At the r2SCAN+rVV10 level, P21/c MoO2(10-1) on Pmc21 AlGaN2(100) [wurtzite (11-20)] (remark: this method failed a lab check: work of separation) shows a work of separation W_sep of 2.18 J m⁻².

At the r2SCAN+rVV10 level, fcc Au (111) with a hexagonal Ru (10-11) overlayer shows a work of separation W_sep of 3.45 J m⁻², a minimum atom–atom distance between film and substrate of 2.68 Å and a ΔΦ (film relative to the substrate) of -0.17 eV.

At the r2SCAN+rVV10 level, cubic InP (110) with a cubic CsCl (110) overlayer shows a work of separation W_sep of 0.369 J m⁻², a minimum atom–atom distance between film and substrate of 3.08 Å and an interfacial dipole of -1.99 eV.

According to r2SCAN+rVV10, In(101) on N-ended Ta2N(11−21) (ε-Fe2N structure) has a work of separation W_sep of 1.23 J m⁻², a W_ad (capped at 2γ_metal) of 1.03 J m⁻², a contact angle θ of 0 ° and a separation between the metal and substrate slabs of 1.84 Å.

According to r2SCAN+rVV10, hexagonal BN (0001) with a cubic CsPbF3 (110) overlayer has a work of separation W_sep of 0.28 J m⁻², a minimum atom–atom distance between film and substrate of 2.82 Å and an interfacial dipole of 0.15 eV.

According to r2SCAN+rVV10, cubic TiN (100) with a β-WP2 (010) overlayer has a work of separation W_sep of 1.07 J m⁻², a minimum atom–atom distance between film and substrate of 2.61 Å and a ΔΦ (film relative to the substrate) of 2.23 eV.

According to r2SCAN+rVV10, P42/mnm SnO2(100) on P63/mmc MoTe2(0001) has a work of separation W_sep of 0.38 J m⁻², a minimum atom–atom distance between film and substrate of 3.18 Å and an interfacial dipole of 0.95 eV.

According to r2SCAN+rVV10, PbFCl-type CaHBr (001) with a hexagonal MgTe (11-20) overlayer has a work of separation W_sep of 0.17 J m⁻², a minimum atom–atom distance between film and substrate of 3.90 Å and an interfacial dipole of 0.07 eV.